Simulation summary

Task: estimate the r2SCAN result for Y2In3N5 (R3m).
Answer: density 5.87 g/cm³, energy above competing phases 331 meV/atom, cohesive energy 4.45 eV/atom and states at Fermi level 0.10 per eV per atom

Q: What does r2SCAN give for Rb3AuO (Pnma)?
A: The density is 4.68 g/cm³, the energy above competing phases is 19 meV/atom and the cohesive energy is 2.45 eV/atom.

Task: estimate the r2SCAN+rVV10 result for amorphous Hf85Si15 oxynitride with 22% N (remark: a learned potential made the glass).
Answer: density 8.68 g/cm³

Q: What does r2SCAN give for CaHgIn₂ (I4/mmm, #139)?
A: The density is 7.74 g/cm³, the energy above competing phases is 36 meV/atom, the cohesive energy is 2.25 eV/atom and the states at Fermi level is 0.42 per eV per atom.

Task: estimate the r2SCAN+rVV10 result for melt-quenched amorphous Al-doped ZrO₂ (23 cation % Al) (remark: a learned potential made the glass).
Answer: density 5.06 g/cm³

Task: estimate the r2SCAN result for Ag₄Mn₃O₆Pd (C2/m, #12).
Answer: density 7.47 g/cm³, energy above competing phases 81 meV/atom, cohesive energy 4.25 eV/atom and states at Fermi level 0.32 per eV per atom

Task: estimate the r2SCAN result for Mn4Ge (I4/m).
Answer: density 6.82 g/cm³, energy above competing phases -14 meV/atom, cohesive energy 3.49 eV/atom and states at Fermi level 0.44 per eV per atom

Task: estimate the r2SCAN result for NiSnZr half-Heusler.
Answer: density 7.80 g/cm³, energy above competing phases -205 meV/atom and cohesive energy 5.26 eV/atom
In experiments on it, the density is 7.81 g/cm³ (MgAgAs type, X-ray density, X-ray powder diffraction).

Q: What does r2SCAN+rVV10 give for melt-quenched amorphous germanium-silicon-tellurium-selenium (16 at.% Ge, 44 at.% Si, 14 at.% Te and 26 at.% Se) (remark: a learned potential made the glass)?
A: The density is 3.902 g/cm³, the Young's modulus is 43.713 GPa, the mean coordination is 3.207, the mean bond length is 2.413 Å and the formation energy is -0.041 eV/atom.

Q: What does r2SCAN+rVV10 give for melt-quenched amorphous germanium-silicon-selenium (44 at.% Ge, 16 at.% Si and 40 at.% Se) (remark: a learned potential made the glass)?
A: The density is 4.426 g/cm³, the Young's modulus is 43.487 GPa, the mean coordination is 3.207, the mean bond length is 2.426 Å and the formation energy is -0.095 eV/atom.

Q: What does r2SCAN give for BCr (Pnma, #62)?
A: The density is 6.18 g/cm³, the energy above competing phases is 32 meV/atom, the cohesive energy is 5.23 eV/atom and the states at Fermi level is 0.87 per eV per atom.
Measurements on BCr (orthorhombic, Cmcm) find a density of 6.11 g/cm³ (theoretical density).

Task: estimate the HSE06 result for Al₄As₄HgSe (R3m, #160).
Answer: density 4.759 g/cm³, mean distance to the nearest neighbour 2.459 Å, lattice constant a 4.059 Å, lattice constant c 50.42 Å and mean distance from the Al site to its 4 nearest neighbours 2.467 Å

Task: estimate the vdW-DF3-opt2 result for S₃Sb₈ (R3̄m, #166).
Answer: density 5.83 g/cm³ and states at Fermi level 0.06 per eV per atom

Q: What does PBEsol give for CrMo₂Os₆Si₃ (Immm, #71)?
A: The density is 15.02 g/cm³, the mean distance to the nearest neighbour is 2.505 Å, the lattice constant a is 3.991 Å, the lattice constant b is 6.993 Å, the lattice constant c is 11.64 Å and the mean distance from the Os site to its 14 nearest neighbours is 2.808 Å.

Task: estimate the r2SCAN+rVV10 result for melt-quenched amorphous arsenic-sulfur (45 at.% As and 55 at.% S) (remark: a learned potential made the glass).
Answer: density 3.22 g/cm³

Q: What does r2SCAN+rVV10 give for Cd₅Mg₁₉Te₂₃ (Amm2, #38)?
A: The density is 4.20 g/cm³ and the cohesive energy is 2.98 eV/atom.

Q: What does r2SCAN give for O₇Ra₃Zr₂ (I4/mmm, #139)?
A: The density is 8.00 g/cm³, the energy above competing phases is -1 meV/atom and the cohesive energy is 6.35 eV/atom.

Q: What does r2SCAN+rVV10 give for GeS₇TaW (P1̄, #2)?
A: The density is 5.10 g/cm³, the energy above competing phases is 61 meV/atom, the cohesive energy is 4.95 eV/atom and the states at Fermi level is 0.22 per eV per atom.

Q: What does r2SCAN give for CGe₃Tb₅ (C2/m, #12) (NM calculation)?
A: The density is 8.21 g/cm³ and the states at Fermi level is 0.481 per eV per atom.

Q: What does r2SCAN give for BaO₆RbWY (P4/nmm, #129)?
A: The density is 6.68 g/cm³, the energy above competing phases is -8 meV/atom and the cohesive energy is 6.19 eV/atom.

Task: estimate the HSE06 result for Al₂MgS₂Se₂ (P4̄, #81) (periodic 2/2 multilayer).
Answer: density 2.996 g/cm³, mean distance to the nearest neighbour 2.343 Å, lattice constant a 5.656 Å, lattice constant c 10.41 Å, mean distance from Se to its 3 nearest neighbours 2.450 Å and mean distance from S to its 3 nearest neighbours 2.334 Å

Q: What does r2SCAN give for InLa₃Ru (P6₃/mmc, #194)?
A: The density is 6.97 g/cm³ and the states at Fermi level is 0.488 per eV per atom.

Task: estimate the r2SCAN result for As₃Cd₂Ge₂N (C2, #5).
Answer: density 5.85 g/cm³, energy above competing phases 115 meV/atom, cohesive energy 2.96 eV/atom and states at Fermi level 0.00 per eV per atom

Q: What does r2SCAN+U give for CuGdLaO₆Ti (P1̄, #2)?
A: The density is 6.95 g/cm³ and the energy above competing phases is 36 meV/atom.

Task: estimate the r2SCAN result for Ac₂AsCd₂O₂P (Imma, #74).
Answer: density 7.793 g/cm³, mean distance to the nearest neighbour 2.601 Å, lattice constant a 6.072 Å, lattice constant b 6.073 Å, lattice constant c 18.88 Å and mean distance from P to its 4 nearest neighbours 2.703 Å

Q: What does r2SCAN give for Li2Mn4GaGe (P4/mmm)?
A: The density is 5.48 g/cm³, the energy above competing phases is 93 meV/atom, the cohesive energy is 3.03 eV/atom and the states at Fermi level is 0.23 per eV per atom.

Q: What does r2SCAN give for F₆LiTe (Fm3̄m, #225)?
A: The density is 3.300 g/cm³, the mean distance to the nearest neighbour is 1.962 Å and the lattice constant a is 7.938 Å.

Task: estimate the r2SCAN result for In2ZrF11 (Ibam).
Answer: density 4.46 g/cm³

Task: estimate the r2SCAN result for I₄KLa (P2/c, #13).
Answer: density 3.76 g/cm³, energy above competing phases 47 meV/atom and cohesive energy 3.36 eV/atom

Q: What does r2SCAN give for Al₄CuIr₃ (P4/mmm, #123)?
A: The density is 11.65 g/cm³, the mean distance to the nearest neighbour is 2.581 Å, the lattice constant a is 4.251 Å, the lattice constant c is 5.902 Å and the mean distance from the Ir site to its 8 nearest neighbours is 2.591 Å.

Q: What does r2SCAN give for MoO₄Sn (Cmmm, #65)?
A: The density is 6.52 g/cm³, the energy above competing phases is 98 meV/atom and the cohesive energy is 5.27 eV/atom.

Q: What does r2SCAN give for O₄Pb₂Tc (P4₂/mbc, #135)?
A: The density is 8.16 g/cm³, the energy above competing phases is -4 meV/atom and the cohesive energy is 4.77 eV/atom.